Task: estimate the r2SCAN result for Ba2Pd6AlSn in C2/m.
Answer: formation energy relative to the convex hull 92 meV atom⁻¹, atomization energy per atom 4.21 eV/atom, total DOS at the Fermi energy 0.34 per eV per atom, unrenormalized Sommerfeld coefficient γ0 8.1 mJ/(mol K²), density 7.64 g/cm³ and formation energy with SOC -0.649 eV/atom

Task: estimate the r2SCAN+rVV10 result for CuInGa₄Te₈ in P-42m.
Answer: isochoric heat capacity CV at T = 50 K 157 J/(mol K), isochoric heat capacity CV at T = 100 K 263 J/(mol K), isochoric heat capacity CV at T = 200 K 323 J/(mol K), isochoric heat capacity CV at T = 298 K 337 J/(mol K), isochoric heat capacity CV at T = 600 K 346 J/(mol K) and isochoric heat capacity CV at T = 1000 K 349 J/(mol K)